Compound & Symmetry & Functional & RI at 589 nm (⊥ ac plane) & n(589 nm) at 4° from the a axis & Refractive index n for 589 nm light polarised at 4° to the c axis \\
\hline
Li$_4$AlCr$_3$O$_8$ & P-1 & r2SCAN+U shifted to the HSE06 gap & 1.88 & 2.01 & 2.02 \\